Simulation summary

We ran DFT (r2SCAN) on AlCa2Pt2 (C2/c) and found that its distance to the convex hull is 0.0 meV per atom, its cohesive energy (E_coh) is 4.91 eV atom⁻¹, its DOS(EF) is 0.33 per eV per atom, its Sommerfeld parameter γ from the bare DOS at EF is 3.85 mJ/(mol K²), its D_calc is 7.75 g/cm³ and its E_form (SOC) is -1.062 eV atom⁻¹.
When Au2HfMg (Fm-3m) is calculated with DFT (r2SCAN), the distance to the convex hull is 2 meV per atom, the cohesive energy (E_coh) is 4.32 eV atom⁻¹, the DOS(EF) is 0.48 per eV per atom, the Sommerfeld parameter γ from the bare DOS at EF is 4.56 mJ/(mol K²), the D_calc is 13.48 g/cm³ and the E_form (SOC) is -0.622 eV atom⁻¹.
We ran DFT (r2SCAN) on InMg2Rh5Si2 (P4/mbm) and found that its distance to the convex hull is 6 meV per atom, its cohesive energy (E_coh) is 4.98 eV atom⁻¹, its DOS(EF) is 0.29 per eV per atom, its Sommerfeld parameter γ from the bare DOS at EF is 6.9 mJ/(mol K²) and its D_calc is 7.98 g/cm³.
When CCe2Cr2Si2 (C2/m) is calculated with DFT (r2SCAN), the distance to the convex hull is 0.0 meV per atom, the cohesive energy (E_coh) is 5.05 eV atom⁻¹, the DOS(EF) is 0.76 per eV per atom, the Sommerfeld parameter γ from the bare DOS at EF is 12.53 mJ/(mol K²) and the D_calc is 5.97 g/cm³.
When BaSrHfNbO6 (F-43m) is calculated with DFT (r2SCAN), the distance to the convex hull is 54 meV per atom, the cohesive energy (E_coh) is 6.70 eV atom⁻¹, the DOS(EF) is 0.24 per eV per atom, the Sommerfeld parameter γ from the bare DOS at EF is 5.6 mJ/(mol K²), the D_calc is 7.09 g/cm³ and the E_form (SOC) is -3.329 eV atom⁻¹.
We ran DFT (r2SCAN) on CoSrZn11 (C2/m) and found that its distance to the convex hull is 88 meV per atom, its cohesive energy (E_coh) is 1.87 eV atom⁻¹, its DOS(EF) is 0.31 per eV per atom, its Sommerfeld parameter γ from the bare DOS at EF is 9.5 mJ/(mol K²) and its D_calc is 7.12 g/cm³.
We ran DFT (r2SCAN) on BGaPt6Y2 (R-3m) and found that its distance to the convex hull is 27 meV per atom, its cohesive energy (E_coh) is 6.14 eV atom⁻¹, its DOS(EF) is 0.19 per eV per atom, its Sommerfeld parameter γ from the bare DOS at EF is 4.4 mJ/(mol K²), its D_calc is 13.55 g/cm³ and its E_form (SOC) is -0.968 eV atom⁻¹.
We ran DFT (r2SCAN) on RhSTe (P2_13) and found that its distance to the convex hull is 96 meV per atom, its cohesive energy (E_coh) is 3.98 eV atom⁻¹, its DOS(EF) is 0.61 per eV per atom, its Sommerfeld parameter γ from the bare DOS at EF is 4.35 mJ/(mol K²), its D_calc is 7.55 g/cm³ and its E_form (SOC) is -0.416 eV atom⁻¹.